Calculated properties

Task: estimate the r2SCAN+rVV10 result for hexagonal In1 Sc2 Te1 (P6$_{3}$/mmc, hexagonal).
Answer: volume of the unit cell (8 atoms) 201.5 Å³ and volume per atom 25.19 Å³

Q: What does DFT-HSE06 give for orthorhombic AlSbO$_{4}$ (aluminum antimonate) (Cmmm, orthorhombic)?
A: The volume of the conventional unit cell is 121.8 Å³ and the number of atoms in the cell is 12.

Task: estimate the r2SCAN+rVV10 result for Be3N2 (P63/mmc).
Answer: unit cell volume 67.60 Å³ and number of atoms in the cell 10

Q: What does DFT-HSE06 give for orthorhombic CaO (calcium oxide) (Cmcm, orthorhombic)?
A: The cell volume V (Z = 12) is 348.7 Å³.

Task: estimate the DFT-PBE result for monoclinic Ge2 Pd3 Pt1 Si2 Zr4 (Pm, monoclinic).
Answer: conventional cell volume 203.8 Å³ and number of formula units Z 1

Q: What does DFT-PBEsol give for trigonal Cd3 Hg3 S3 Se1 Te2 (P31m, trigonal)?
A: The volume of the unit cell is 344.5 Å³, the number of formula units Z is 1 and the volume per atom is 28.71 Å³.

Task: estimate the DFT-HSE06 result for CaO3 (Aea2).
Answer: volume of the conventional unit cell 196.6 Å³ and number of atoms in the cell 16

Q: What does r2SCAN+rVV10 give for orthorhombic Cs1 H2 P1 (Imm2, orthorhombic)?
A: The unit-cell volume (8 atoms) is 205.8 Å³.

Q: What does DFT-r2SCAN give for tetragonal Ag4 Ge1 Pd4 (I4/mmm, tetragonal)?
A: The unit-cell volume (Z = 2) is 286.9 Å³.

Task: estimate the DFT-HSE06 result for tetragonal Cu2 Ge1 Hf2 Sb2 Si1 (P-4m2, tetragonal).
Answer: unit cell volume 146.8 Å³ and number of formula units Z 1

Task: estimate the DFT-r2SCAN result for tetragonal Ge2 Hf3 (P4/mbm, tetragonal).
Answer: conventional cell volume 187.5 Å³ and number of atoms in the cell 10

Q: What does DFT-r2SCAN give for monoclinic B1 Te1 (C2/m, monoclinic)?
A: The unit cell volume is 538.1 Å³, the number of atoms in the cell is 24 and the volume per atom is 22.42 Å³.

Q: What does DFT (LDA) give for Nb2S5 (Pmmn)?
A: The unit cell volume (14 atoms) is 342.9 Å³.

Q: What does DFT-r2SCAN give for Na3TeF (Pm-3m)?
A: The volume of the unit cell is 101.7 Å³, the number of atoms in the cell is 5 and the volume per atom is 20.34 Å³.

Task: estimate the CHGNet 0.3.0 (machine-learned potential) result for B1 indium nitride.
Answer: volume of the unit cell (Z = 4) 105.6 Å³ and volume per atom 13.20 Å³

Task: estimate the GFN1-xTB (tight binding) result for orthorhombic Ir1 O8 Ru3 (Cmmm, orthorhombic).
Answer: conventional cell volume 258.8 Å³, number of formula units Z 2 and volume per atom 10.78 Å³